magnesium gallium selenide (space group #111) was studied in HSE, where its unit-cell volume (Z = 1) equals 178.2 Å³.
Within PBE+D3(BJ), Zn₃In₂S₆ (space group #156) is found to have a cell volume of 234.6 Å³, a number of formula units Z of 1 and a volume per atom of 21.33 Å³.
RaCaMgBi₂ (space group #36) was studied in r2SCAN+rVV10, where its unit cell volume equals 717.6 Å³, its number of formula units Z equals 4 and its volume per atom equals 35.88 Å³.
Ni₂CuMg₃ (space group #164) was studied in LDA, where its volume of the conventional unit cell equals 81.31 Å³, its number of atoms in the cell equals 6 and its volume per atom equals 13.55 Å³.
Within r2SCAN+rVV10, Cu₂HgSnTe₂S₂ (space group #42) is found to have a cell volume of 806.4 Å³ and a number of formula units Z of 4.
Within MACE-MPA-0 (machine-learned potential), Na₂ScTiO₄ (space group #10) is found to have a conventional cell volume of 91.85 Å³ and a number of atoms in the cell of 8.
InAl₂P₃ (space group #156) was studied in GGA-PBEsol, where its unit cell volume equals 132.1 Å³, its number of atoms in the cell equals 6 and its volume per atom equals 22.02 Å³.
Ti₅SnTe₂ (space group #140) was studied in r2SCAN+rVV10, where its unit cell volume (Z = 4) equals 588.5 Å³ and its volume per atom equals 18.39 Å³.